Calculated properties

Compound & Space group & Theory & Volume of the unit cell (Z = 8) [Å³] & Volume per atom [Å³] \\
\hline
SrGa$_2$O$_3$Cl$_2$ & P$\bar{3}$ & r2SCANh & 1056 & 16.50 \\
potassium bismuth sulfide & Imma & DFT (PBEsol) & 820.5 & 25.64 \\